Computed values

Formula, Symmetry, Functional, Result
orthorhombic strontium calcium iron oxide SrCaFe2O5, "Pna21, #33", HSE06, max abs(m) in Fe atomic spheres 3.93 μB; max abs(m) in O atomic spheres 0.13 μB
triclinic GaSi2PO2N4, "P1, #1", r²SCAN, total magnetic moment per atom 0.00 μ_B/atom